DFT results

r2SCAN with independent particles and HSE06's gap, at long wavelengths run on Mg3SeS2 in Cmc2_1, gap: HSE06, wavelength: 589, thickness: 500 finished: zero-frequency IPA refractive index n(0) = 2.01, long-wavelength birefringence in the independent-particle approximation = 0.017